Simulation summary

potassium tetrafluoroargentate (I4/mcm)
functional: DFT (PBEsol)
elastic constant C33: 51.83 GPa
elastic constant C44: 10.11 GPa
ν_H: 0.320
polycrystalline longitudinal elastic wave velocity v_l: 3.258 km s⁻¹
transverse sound velocity v_t of the polycrystalline aggregate: 1.676 km s⁻¹
Debye temperature derived from elastic moduli: 219.1 K

W2RhAl5 (P4/mmm)
functional: DFT (PBEsol)
elastic constant C33: 272.2 GPa
elastic constant C44: 96.00 GPa
ν_H: 0.308
polycrystalline longitudinal elastic wave velocity v_l: 5.670 km s⁻¹
transverse sound velocity v_t of the polycrystalline aggregate: 2.986 km s⁻¹
Debye temperature derived from elastic moduli: 405.3 K